Calculated properties

Q: What does DFT-r2SCAN give for monoclinic AcO$_{3}$PdRb (space group C2/m)?
A: The electron effective mass along the b axis is 0.17 mₑ, the effective electron mass at 2° to the a direction is 1.8 mₑ and the electron effective mass at 2° from the normal to the ab plane is 32 mₑ.

Task: estimate the DFT-r2SCAN result for Tl2SrPbO6 (space group R3).
Answer: effective mass of electrons in the (001) plane 0.20 mₑ and electron effective mass along the c axis 0.21 mₑ

Q: What does DFT-r2SCAN give for monoclinic NaSb$_{2}$F$_{7}$·H$_{2}$O (space group P2$_{1}$/c)?
A: The effective electron mass at 30° to the a direction is 1.3 mₑ, the electron effective mass along the b axis is 3.0 mₑ and the electron effective mass along an axis tilted 14 degrees from [101] is 4.1 mₑ.

Task: estimate the DFT-r2SCAN result for K2PtO3 (space group P63/mcm).
Answer: effective mass of electrons in the (001) plane 7.1 mₑ and electron effective mass along the c axis 1.2 mₑ

Q: What does r2SCAN+rVV10 give for monoclinic Cl$_{6}$K$_{2}$LiTl$_{3}$ (space group C2/m)?
A: The electron effective mass along an axis tilted 6 degrees from [10$\bar{1}$] is 0.59 mₑ, the electron effective mass along the b axis is 0.84 mₑ and the electron effective mass along an axis tilted 5 degrees from [101] is 1.2 mₑ.

Q: What does r2SCAN+rVV10 give for orthorhombic C$_{3}$H$_{7}$NO$_{2}$ (space group P2$_{1}$2$_{1}$2$_{1}$)?
A: The electron effective mass along the b axis is 4.0 mₑ, the electron mass parallel to the a-axis is 4.9 mₑ and the electron effective mass along the c axis is 5.4 mₑ.

Q: What does r2SCAN+rVV10 give for tetragonal AgCdCuSiTe$_{4}$ (space group I$\bar{4}$)?
A: The effective mass of electrons in the (001) plane is 0.11 mₑ and the electron effective mass along the c axis is 0.11 mₑ.

Task: estimate the DFT-r2SCAN result for YScNi2Sb2 (space group Pm).
Answer: electron effective mass along the b axis 0.68 mₑ, effective electron mass at 2° to the a direction 0.71 mₑ and electron effective mass at 2° from the normal to the ab plane 0.76 mₑ

Task: estimate the DFT-r2SCAN result for rhombohedral MgN$_{8}$Na$_{4}$U$_{3}$ (space group R$\bar{3}$m).
Answer: effective mass of electrons in the (001) plane 3.6 mₑ and electron effective mass along the c axis 6.6 mₑ

Q: What does r2SCAN+rVV10 give for Tl3PmDy2Se6 (space group C2/m)?
A: The electron mass parallel to the a-axis is 0.49 mₑ, the electron effective mass along the b axis is 0.54 mₑ and the effective electron mass along c* is 5.6 mₑ.

Q: What does DFT-r2SCAN give for tetragonal FeNiSn$_{2}$Ta$_{2}$ (space group I$\bar{4}$2d)?
A: The effective mass of electrons in the (001) plane is 0.76 mₑ and the electron effective mass along the c axis is 1.2 mₑ.

Q: What does r2SCAN+rVV10 give for C9H11AlN2 (space group C2/m)?
A: The electron mass parallel to the a-axis is 6.0 mₑ and the electron effective mass along the b axis is 7.2 mₑ.

Task: estimate the r2SCAN+rVV10 result for monoclinic (H$_{3}$O)Sc(H$_{5}$O$_{2}$)F$_{5}$·2H$_{2}$O (space group Pc).
Answer: electron effective mass along the b axis 1.4 mₑ

Task: estimate the DFT-r2SCAN result for tetragonal O$_{4}$PdZn$_{2}$ (space group P4$_{1}$22).
Answer: effective mass of electrons in the (001) plane 0.98 mₑ and electron effective mass along the c axis 4.0 mₑ

Task: estimate the r2SCAN+rVV10 result for TlSmP2Se6 (space group P21).
Answer: effective electron mass at 24° to the a direction 0.97 mₑ, electron effective mass along the b axis 1.4 mₑ and electron effective mass along an axis tilted 9 degrees from [101] 1.9 mₑ

Q: What does DFT-r2SCAN give for monoclinic FO$_{3}$PmSe (space group P2$_{1}$/m)?
A: The effective mass of electrons at an angle of 24° to the normal of the (100) plane is 1.6 mₑ, the electron effective mass along the b axis is 1.7 mₑ and the electron effective mass along an axis tilted 8 degrees from [10$\bar{1}$] is 5.0 mₑ.

Q: What does r2SCAN+rVV10 give for triclinic AgBrS$_{3}$ (space group P$\bar{1}$)?
A: The electron effective mass along an axis tilted 19 degrees from [110] is 0.55 mₑ and the electron effective mass along an axis tilted 20 degrees from [1$\bar{1}$0] is 0.77 mₑ.

Q: What does DFT-r2SCAN give for GdY3S6 (space group P21/m)?
A: The electron effective mass along the b axis is 0.44 mₑ, the electron effective mass at 2° from the normal to the ab plane is 0.99 mₑ and the effective electron mass at 2° to the a direction is 2.1 mₑ.

Q: What does r2SCAN+rVV10 give for orthorhombic AgCsMnTe$_{2}$ (space group Cmme)?
A: The electron mass parallel to the a-axis is 0.57 mₑ, the electron effective mass along the b axis is 0.62 mₑ and the electron effective mass along the c axis is 0.63 mₑ.

Q: What does DFT-r2SCAN give for triclinic HNpO$_{6}$Sr$_{2}$ (space group P1)?
A: The effective electron mass at 2° to the a direction is 26 mₑ.

Task: estimate the DFT-r2SCAN result for rhombohedral O$_{12}$Pm$_{6}$W (space group R$\bar{3}$).
Answer: effective mass of electrons in the (001) plane 15 mₑ and electron effective mass along the c axis 5.4 mₑ

Task: estimate the DFT-r2SCAN result for tetragonal SiS2 (space group I-42d).
Answer: effective mass of electrons in the (001) plane 0.64 mₑ and electron effective mass along the c axis 0.39 mₑ

Task: estimate the DFT-r2SCAN result for hexagonal Cs$_{2}$Ge$_{3}$O$_{9}$Sn (space group P6$_{3}$/m).
Answer: effective mass of electrons in the (001) plane 0.42 mₑ and electron effective mass along the c axis 0.34 mₑ

Task: estimate the DFT-r2SCAN result for monoclinic F$_{10}$SrTi$_{2}$ (space group C2/c).
Answer: effective electron mass at 6° to the a direction 3.0 mₑ and electron effective mass at 6° from the normal to the ab plane 7.6 mₑ